Within DFT-r2SCAN, CuZn2AlS4 (space group I-42m) (for T = 600 K) is found to have a 50% thermal conductivity accumulation frequency of 39 cm^-1 and a 90% thermal conductivity accumulation frequency of 70 cm^-1.
Y2GeO5 (space group Pnma) (for T = 600 K) was studied in DFT-r2SCAN, where its 50% thermal conductivity accumulation frequency equals 59 cm^-1 and its 90% thermal conductivity accumulation frequency equals 178 cm^-1.
CaYbH2Cl2 (space group P4mm) (at 300 K) was studied in DFT-r2SCAN, where its 50% thermal conductivity accumulation frequency equals 55 cm^-1 and its 90% thermal conductivity accumulation frequency equals 180 cm^-1.
Within DFT-r2SCAN, B2O3-I (for T = 300 K) is found to have a 50% thermal conductivity accumulation frequency of 123 cm^-1 and a 90% thermal conductivity accumulation frequency of 550 cm^-1.
Within DFT-r2SCAN, RhAsTe (space group P2_13) (for T = 600 K) is found to have a 50% thermal conductivity accumulation frequency of 71 cm^-1 and a 90% thermal conductivity accumulation frequency of 160 cm^-1.
Ce3CuSiS7 (space group P6_3) (for T = 600 K) was studied in DFT-r2SCAN, where its 50% thermal conductivity accumulation frequency equals 37 cm^-1 and its 90% thermal conductivity accumulation frequency equals 97 cm^-1.
Within r2SCAN+rVV10, Ba2TeSe (space group R-3m) (at 300 K) is found to have a 50% thermal conductivity accumulation frequency of 51 cm^-1 and a 90% thermal conductivity accumulation frequency of 88 cm^-1.
Within r2SCAN+rVV10, WSe2 (space group P6_3mc) (for T = 600 K) is found to have a 50% thermal conductivity accumulation frequency of 70 cm^-1 and a 90% thermal conductivity accumulation frequency of 108 cm^-1.
CsCr(CO3)2 (space group R-3) (for T = 600 K) was studied in r2SCAN+U, where its 50% thermal conductivity accumulation frequency equals 77 cm^-1 and its 90% thermal conductivity accumulation frequency equals 256 cm^-1.
Li2SeO4 (space group R-3) (for T = 600 K) was studied in DFT-r2SCAN, where its 50% thermal conductivity accumulation frequency equals 44 cm^-1 and its 90% thermal conductivity accumulation frequency equals 117 cm^-1.
Within DFT-r2SCAN, EuHBr (space group P4/nmm) (for T = 300 K) is found to have a 50% thermal conductivity accumulation frequency of 66 cm^-1 and a 90% thermal conductivity accumulation frequency of 106 cm^-1.
SrCa2SbN (space group P4/mmm) (at 300 K) was studied in DFT-r2SCAN, where its 50% thermal conductivity accumulation frequency equals 73 cm^-1 and its 90% thermal conductivity accumulation frequency equals 264 cm^-1.
Within r2SCAN+rVV10, tetradymite Bi2Te2S (for T = 300 K) is found to have a 50% thermal conductivity accumulation frequency of 28 cm^-1 and a 90% thermal conductivity accumulation frequency of 106 cm^-1.
Zn2GeSiN4 (space group P21) (at 300 K) was studied in DFT-r2SCAN, where its 50% thermal conductivity accumulation frequency equals 69 cm^-1 and its 90% thermal conductivity accumulation frequency equals 123 cm^-1.
CdAs2 (space group I4122) (at 300 K) was studied in r2SCAN+rVV10, where its 50% thermal conductivity accumulation frequency equals 29 cm^-1 and its 90% thermal conductivity accumulation frequency equals 94 cm^-1.
GaSi3C3N (space group Pm) (for T = 600 K) was studied in DFT-r2SCAN, where its 50% thermal conductivity accumulation frequency equals 117 cm^-1 and its 90% thermal conductivity accumulation frequency equals 362 cm^-1.
Cu2InAlS4 (space group I-42m) (for T = 300 K) was studied in DFT-r2SCAN, where its 50% thermal conductivity accumulation frequency equals 32 cm^-1 and its 90% thermal conductivity accumulation frequency equals 63 cm^-1.
Within DFT-r2SCAN, SnSi2S6 (space group C2/c) (at 300 K) is found to have a 50% thermal conductivity accumulation frequency of 37 cm^-1 and a 90% thermal conductivity accumulation frequency of 112 cm^-1.
Within r2SCAN+rVV10, AgGaSiSe4 (space group I-4) (at 600 K) is found to have a 50% thermal conductivity accumulation frequency of 25 cm^-1 and a 90% thermal conductivity accumulation frequency of 77 cm^-1.
Within DFT-r2SCAN, CsGa3(SeO3)2F6 (space group P6_3mc) (for T = 600 K) is found to have a 50% thermal conductivity accumulation frequency of 43 cm^-1 and a 90% thermal conductivity accumulation frequency of 274 cm^-1.
Within r2SCAN+rVV10, LaScTe3 (space group Pnma) (at 600 K) is found to have a 50% thermal conductivity accumulation frequency of 33 cm^-1 and a 90% thermal conductivity accumulation frequency of 121 cm^-1.
ZnGa2GeN4 (space group I-42m) (for T = 300 K) was studied in DFT-r2SCAN, where its 50% thermal conductivity accumulation frequency equals 87 cm^-1 and its 90% thermal conductivity accumulation frequency equals 207 cm^-1.
Within DFT-r2SCAN, P2Te2O9 (space group Cc) (for T = 300 K) is found to have a 50% thermal conductivity accumulation frequency of 43 cm^-1 and a 90% thermal conductivity accumulation frequency of 120 cm^-1.
CuZnCr4S8 (space group F-43m) (at 600 K) was studied in DFT-r2SCAN, where its 50% thermal conductivity accumulation frequency equals 51 cm^-1 and its 90% thermal conductivity accumulation frequency equals 137 cm^-1.